Simulation summary

formula	space group	system	theory	remark	result
HfMn6Sn6	P6/mmm	-	r2SCAN+DMFT at 600 K with a fixed double counting, paramagnetic, with an assumed rate for phonons	-	DMFT resistivity at 600 K 213 micro-ohm cm
Fe3Ho2Mg	R-3m, No. 166	-	r2SCAN+DMFT at 600 K with a fixed double counting, paramagnetic, with an assumed rate for phonons	-	DMFT resistivity at 600 K 107 micro-ohm cm
CsFe4Te4	Cmmm	double counting: fixed, bands: r2scan, kelvin: 600	r2SCAN+DMFT at 600 K with a fixed double counting, paramagnetic, with an assumed rate for phonons	-	DMFT resistivity at 600 K 1009 micro-ohm cm; paramagnetic DMFT Seebeck coefficient at 600 K -8 μV/K
Tb5Fe12As7	P4/mmm	double counting: fixed, bands: r2scan, kelvin: 600	r2SCAN+DMFT at 600 K with a fixed double counting, paramagnetic, with an assumed rate for phonons	-	DMFT resistivity at 600 K 237 micro-ohm cm; paramagnetic DMFT Seebeck coefficient at 600 K -6 μV/K
Co2In4Sc3	P-6, No. 174	-	r2SCAN+DMFT at 600 K with a fixed double counting, paramagnetic, with an assumed rate for phonons	with mostly assumed scattering	DMFT resistivity at 600 K 107 micro-ohm cm; thermopower at 600 K from DMFT -22.3 μV/K